Simulation summary

formula & space group & system & functional & remark & bulk modulus [GPa] \\
\hline
monoclinic copper nickel telluride (Cu$_2$NiTe$_2$) & P2$_1$/m, No. 11 & - & r2SCAN & - & 61 \\
rhombohedral Ba$_3$Bi$_2$Ca$_3$H$_3$Sb & R32, No. 155 & - & LDA & - & 39 \\
Nb2Mo3 & I4/mmm & - & r2SCAN & - & 234 \\
Mg2Ag6In & I4/mmm & - & r2SCAN & - & 81 \\
orthorhombic AsGaInP & I2$_1$2$_1$2$_1$, No. 24 & - & r2SCAN & - & 70 \\
orthorhombic GeI$_3$Tl & Pnma, No. 62 & - & r²SCAN+rVV10 & - & 22 \\
PdPt5 & P4/mmm & - & r2SCAN & - & 248 \\
monoclinic GeSi$_3$Te$_4$Ti$_2$Zr$_2$ & Cc, No. 9 & - & PET-MAD-S 1.6 (machine-learned potential) & doubtful: it relaxed to a cell whose proportions differ from the given one's by over 8% & 39 \\
monoclinic platinum cobalt germanide (PtCo$_3$Ge$_4$) & Pm, No. 6 & - & PET-OMat-S (machine-learned potential) & - & 150 \\
orthorhombic gallium tantalum bismuth oxide (Ga$_2$TaBiO$_8$) & Cmmm, No. 65 & at 6 gigapascals & PBEsol & - & 223 \\
triclinic GaO$_3$Si & P1, No. 1 & - & r2SCAN & - & 33 \\
orthorhombic BrNZr & Pmmn, No. 59 & - & r²SCAN+rVV10 & - & 43 \\
triclinic lithium manganese oxide (Li$_5$Mn$_6$O$_{12}$) & P1, No. 1 & - & r²SCAN+U & - & 103 \\
RbNa2Sc(PO4)2 & P-3m1 & - & r2SCAN & - & 70 \\
hexagonal scandium iron germanide (ScFeGe) & P-62m, No. 189 & - & r2SCAN & - & 111 \\
monoclinic Ba-Sr compound BaSr & P2$_1$/m, No. 11 & - & r2SCAN & - & 10 \\
monoclinic Li$_2$S$_2$ScSe$_2$Y & P2/m, No. 10 & - & PBEsol & - & 51 \\
tetragonal Ta-Nb-Mn compound Ta$_2$NbMn$_3$ & P4/mmm, No. 123 & - & r2SCAN & - & 246 \\
orthorhombic Zn-Ru-Ga compound ZnRuGa & Pmmm, No. 47 & - & PBEsol & - & 137 \\
ThCu6Ga6 & Immm & - & PBEsol & - & 125 \\
W5B21 & P63/m & - & HSEsol & - & 311 \\
tetragonal Ba-Ca compound BaCa$_5$ & P4/mmm, No. 123 & - & r2SCAN & - & 16 \\
rhombohedral lutetium scandium oxide (LuScO$_2$) & R-3m, No. 166 & - & r2SCAN & - & 131 \\
TlTi3N2 & P63/mmc & - & r2SCAN & - & 172 \\